DFT results

At the SevenNet-l3i5+D3(BJ) (machine-learned potential) level, In4PAs2Sb (space group Amm2) shows a volume of the conventional unit cell of 469.4 Å³ and a number of atoms in the cell of 16. According to DFT-r2SCAN, orthorhombic SrZrO3 (space group Pnma, orthorhombic) has a unit-cell volume (20 atoms) of 277.8 Å³. At the DFT (LDA) level, In2 S1 Se2 (space group Cc, monoclinic) shows a unit cell volume (20 atoms) of 537.6 Å³. According to DFT-PBEsol, Be1 Se4 Zn3 (space group P3m1, trigonal) has a cell volume (Z = 1) of 168.0 Å³. According to SOGGA11, Al5 Ta1 (space group Amm2, orthorhombic) has a unit cell volume (12 atoms) of 202.4 Å³. According to SevenNet-0 (machine-learned potential), Hg1 S2 Sn1 (space group P-1, triclinic) (remark: doubtful) has a volume of the conventional unit cell of 205.2 Å³, a number of atoms in the cell of 8 and a volume per atom of 25.65 Å³. According to DFT-r2SCAN, FeRuPtAl (space group F-43m) has a cell volume of 218.7 Å³ and a number of atoms in the cell of 16. According to DFT-PBEsol, C1 Ge2 Sc2 Y2 (space group I4/mmm, tetragonal) has a conventional cell volume of 282.2 Å³ and a number of atoms in the cell of 14. At the PET-MAD-S 1.6+D3(BJ) (machine-learned potential) level, C2H6Zn (space group P21/c, monoclinic) shows a cell volume of 170.5 Å³, a number of atoms in the cell of 18 and a volume per atom of 9.473 Å³. According to r2SCAN+rVV10, Ag1 Au2 Bi1 O1 (space group P1, triclinic) has a cell volume of 1526 Å³ and a number of atoms in the cell of 80. At the DFT-PBEsol level, AcNiGe3 (space group I4mm) shows a unit-cell volume of 191.9 Å³ and a number of atoms in the cell of 10. According to DFT-PBEsol, W2MoSi6 (space group C222) has a volume of the unit cell (18 atoms) of 238.9 Å³. According to DFT-PBE, Al1 La2 O6 Sc1 (space group P4/mmm, tetragonal) has a unit cell volume of 123.3 Å³ and a number of formula units Z of 1. According to DFT-r2SCAN, La6Pd13Cd4 (space group Im-3m) has a unit cell volume of 969.2 Å³, a number of atoms in the cell of 46 and a volume per atom of 21.07 Å³. At the MACE-MPA-0 (machine-learned potential) level, ZrNi2 (space group Fd-3m) shows a volume of the conventional unit cell (24 atoms) of 335.7 Å³ and a volume per atom of 13.99 Å³. At the DFT-PBEsol level, Mg1 Ru2 V1 (space group P4/mmm, tetragonal) shows a volume of the unit cell (4 atoms) of 55.61 Å³. According to PBEsol+D3, Al2 As2 In1 P1 (space group P3m1, trigonal) has a unit cell volume of 141.5 Å³ and a number of formula units Z of 1. At the PET-OMat-S (machine-learned potential) level, Au1 C2 O6 Ru1 (space group R-3, rhombohedral) (remark: doubtful: it relaxed to a cell whose proportions differ from the given one's by over 8%) shows a unit cell volume (hexagonal axes) of 343.4 Å³ and a number of atoms in the cell of 30. At the DFT-r2SCAN level, Ba2 Br3 I1 O8 (space group C2, monoclinic) shows a volume of the unit cell of 559.2 Å³, a number of formula units Z of 2 and a volume per atom of 19.97 Å³. According to SevenNet-l3i5 (machine-learned potential), Ag1 K1 O2 (space group C2/c, monoclinic) has a volume of the conventional unit cell (16 atoms) of 334.4 Å³. At the r2SCAN+D3(BJ) level, TiVSn2S8 (space group P2/m) shows a unit-cell volume of 250.0 Å³, a number of atoms in the cell of 12 and a volume per atom of 20.83 Å³. At the DFT-r2SCAN level, rocksalt PbSe (space group Fm-3m, cubic) shows a unit cell volume (Z = 4) of 235.8 Å³ and a volume per atom of 29.48 Å³. At the r2SCAN+rVV10 level, Cd2 Hg2 S3 Te1 (space group C2, monoclinic) shows a unit cell volume of 438.6 Å³ and a number of formula units Z of 2. At the DFT-PBEsol level, Li1 Mg1 Sc4 (space group P-1, triclinic) shows a unit cell volume of 269.5 Å³ and a number of formula units Z of 2. According to DFT-PBE, Li2OH3F3 (space group Cmc21) has a unit-cell volume of 336.6 Å³ and a number of atoms in the cell of 36. According to r2SCAN+rVV10, Mn1 N2 S2 (space group P-1, triclinic) has a unit cell volume (Z = 2) of 185.5 Å³. At the r2SCAN+SOC level, GaAlNAs (space group R3m) shows a unit cell volume (hexagonal axes) of 392.2 Å³ and a number of formula units Z of 6. At the DFT-PBEsol level, Ac1 Ag2 B1 S2 Se2 (space group C2, monoclinic) shows a cell volume of 330.9 Å³ and a number of atoms in the cell of 16. At the DFT-PBEsol level, InAlB2P4 (space group P3m1) shows a conventional cell volume of 133.5 Å³ and a number of formula units Z of 1. According to MACE-MPA-0 (machine-learned potential), N3 Nb2 V4 (space group C2/m, monoclinic) has a conventional cell volume of 210.1 Å³, a number of formula units Z of 2 and a volume per atom of 11.67 Å³. According to PET-OMat-S (machine-learned potential), Ag1 Au4 In1 (space group C2/m, monoclinic) has a conventional cell volume of 222.7 Å³ and a number of atoms in the cell of 12. At the DFT-r2SCAN level, Ca3 O12 Sn4 Sr1 (space group Pm, monoclinic) shows a unit cell volume of 252.2 Å³ and a number of formula units Z of 1.